| compound | space group | functional | result |
|---|---|---|---|
| ZnAg<sub>3</sub>Ba<sub>2</sub> | Fmmm | r²SCAN | ΔE<sub>f</sub> -0.27 eV atom⁻¹ |
| orthorhombic Cu1 Ho2 K1 Se4 | #63 | r²SCAN+rVV10 shifted to the HSE06 gap | long-wavelength index of refraction 2.51; high-frequency relative permittivity 6.30; RI at 589 nm 2.74; long-wavelength birefringence 0.107; Δn(589 nm) 0.122; lowest photon energy with direct absorption coefficient α<sub>dir</sub> ≥ 1 μm⁻¹ 2.17 eV |